| Compound | Space group | Case | observed | Method | Remark | Result |
|---|---|---|---|---|---|---|
| CuPtF6 | P-1, No. 2 | - | - | r2SCAN meta-GGA | - | cohesive energy with spin-orbit coupling 3.46 eV/atom |
| YbAuIn | P-62m, No. 189 | - | - | r2SCAN meta-GGA | - | absorption of a small sphere in water (400 to 700 nm) 20 μm²/μm³; absorption of a small sphere in water (700 to 1350 nm) 5.5 μm²/μm³ |
| GaAl2P3 | I-4m2 | +2% biaxial strain in the (001) plane, other dimensions held | - | PET-MAD-S 1.6+D3(BJ) (machine-learned potential) | - | energy relative to the unstrained cell 8.932 meV/atom; mean in-plane stress, positive in tension 3.403 GPa |
| Mo3Ir | Pm-3n | (110) surface | - | r2SCAN meta-GGA | - | work function 4.30 eV |
| NbPd3 | P63/mmc, No. 194 | - | - | r2SCAN meta-GGA | - | quadrupole coupling size (Pd) 117 MHz; highest NQR line (Pd) 35.0 MHz |
| Ca2Ga3Si | Pmm2, No. 25 | - | - | r2SCAN meta-GGA | - | wavelength (dip in reflectance) 410 nm; reflectance (dip in reflectance) 40 % |
| CsOs2O6 | Fd-3m, No. 227 | - | Debye temperature = 232 K (β-pyrochlore) | revPBE+D3 | - | longitudinal speed of sound 5.73 km/s; transverse speed of sound 3.36 km/s; Debye temperature 451 K |
| In2HfSiO7 | Cm, No. 8 | (010) face, 8.8-Å-thick slab | - | HSE06 hybrid DFT | - | mean distance to the nearest neighbour 1.832 Å; distance between the film's outermost nuclei 8.085 Å; shortest distance between two atoms 1.617 Å |
| Fe3CoAl4 | P1, No. 1 | - | - | r2SCAN meta-GGA | - | shear modulus 55 GPa; Young's modulus 146 GPa |
| Pnma K2SO4(100) on F-43m GaAs(110) | - | - | - | r2SCAN+rVV10 | - | work of separation 0.333 J/m²; shortest distance across 2.01 Å; interface dipole -1.99 eV |
| Hf6HgBiPb | P-6, No. 174 | - | - | PET-OMAD-S (machine-learned potential) | - | energy of formation -0.12 eV/atom |
| Sc2MgAg | P4/mmm, No. 123 | - | - | r2SCAN meta-GGA | - | permittivity at 633 nm (ε1) -3.0; permittivity at 633 nm (ε2) 14 |
| LaHO | P4/nmm, No. 129 | - | - | r2SCAN meta-GGA | - | elastic constant (C11) 178 GPa; elastic constant (C12) 65.5 GPa; elastic constant (C13) 67.6 GPa; elastic constant (C33) 159 GPa; elastic constant (C44) 55.9 GPa; elastic constant (C66) 53.8 GPa |
| A-type Y2O3 | P-3m1, No. 164 | C_O center, Wyckoff position 1a (0, 0, 0) | - | HSE06 hybrid DFT | further charges may be stable | transition level above valence band (+4/+3) 2.58 eV; transition level below conduction band (+4/+3) 3.16 eV; transition level above valence band (+3/+2) 2.64 eV; transition level below conduction band (+3/+2) 3.11 eV; transition level above valence band (+2/+1) 2.70 eV; transition level below conduction band (+2/+1) 3.04 eV |
| In4SeS5 | Pmmn | (121) surface | - | r2SCAN+rVV10 | - | surface energy 0.47 J/m2 |
| MnCo | Pm-3m | - | - | r2SCAN meta-GGA | - | shear modulus 116 GPa; Young's modulus 294 GPa; Poisson ratio 0.26; density 8.24 g/cm³; hydrostatic bulk modulus 205 GPa; universal anisotropy index 0.28 |
| C6H2CaO4S | Pbcm | - | - | r2SCAN+rVV10 | - | distance to the next valence band 0.00 eV |
| CuMg2Ta2O8 | C2/c, No. 15 | - | - | r2SCAN meta-GGA | elastically unstable | elastic constant (C11) 223 GPa; elastic constant (C12) 92.7 GPa; elastic constant (C13) 97.5 GPa; elastic constant (C22) 228 GPa; elastic constant (C23) 105 GPa; elastic constant (C33) 303 GPa |
| CdSnCl6 | R-3, No. 148 | - | - | MS0 | - | median energy of the optical transitions 8.495 eV |
| Zr2Ni3P3 | Pnma, No. 62 | - | - | r2SCAN meta-GGA | - | mean Bader charge (Zr) 1.74 e; mean Bader charge (Ni) -0.06 e; mean Bader charge (P) -1.10 e |
| CuAm3GeS7 | P63, No. 173 | - | - | r2SCAN meta-GGA | - | calculated band gap 0.00 eV |
| ScPt5 | P-62m, No. 189 | - | - | r2SCAN meta-GGA | - | width of hyperbolic range 0.00 eV; mean interband ε2 from 800 to 2500 nm 50 |
| MgZrN2 | Pnma, No. 62 | - | - | r2SCAN meta-GGA | - | static permittivity 21.8 |
| glassy Al2MgO4 | - | F_i center | - | HSE06 hybrid DFT | this method missed its lab check; a learned potential made the glass | standard deviation over sites of the vertical level above valence band (charge 0 to -1) 0.54 eV |
| fcc Pt(100) contact on rock-salt NaI(100) | - | - | - | r2SCAN+rVV10 with HSE06 band edges | this method failed a lab check: a barrier's change between two metals on one substrate | electron barrier 1.78 eV; hole barrier 2.69 eV |
| K2PbMnBr6 | R-3, No. 148 | - | - | r2SCAN+U+rVV10 | - | distance to the next valence band of its spin 0.15 eV |
| MnPdAl2 | P4/mmm, No. 123 | - | - | r2SCAN meta-GGA | - | interband ε2 (3 eV) 13; interband ε2 (5 eV) 7.5 |
| Li4NCl | R-3m | at 300 K | - | r2SCAN meta-GGA | - | frequency below which heat is carried in 100 nm grains (50%) 117 cm-1; frequency below which heat is carried in 100 nm grains (90%) 342 cm-1 |
| hexagonal Ru(10-11) on a cubic Ca3BiN(110) substrate | - | - | - | r2SCAN+rVV10 | - | shortest distance across 2.68 Å |
| Cu2Al | Cmcm, No. 63 | - | - | r2SCAN meta-GGA | - | states at the Fermi level 0.26 per eV per atom |
| CuAu-ordered AlGaN2 | P-4m2 | - | - | DFT (PBEsol) | doubtful | lattice thermal conductivity along the c axis at 300 K 105.0 W/(m K) |
| BaPbF6 | R-3m, No. 166 | - | - | r2SCAN meta-GGA | - | hole mass (in the ab plane) 2.4 m_e; hole mass (along c) 16 m_e |